Calculated properties

When MgAu5Zn4 (P4/mmm) is calculated with r2SCAN, the theoretical band gap with spin-orbit coupling is 0.00 eV.